Calculated properties

## intermetallic Ti₅Mo₄Ir (space group P4/mmm)
SOGGA results
unit cell volume: 149.9 Å³
number of atoms in the cell: 10
volume per atom: 14.99 Å³